Computed values

PBEsol predicts that NbHf2GaO8 [#82] has a cell volume of 254.8 Å³ and a number of atoms in the cell of 24. LDA predicts that C6H2B2Cl2O4 [P-1] has a volume of the unit cell of 188.5 Å³ and a number of formula units Z of 1.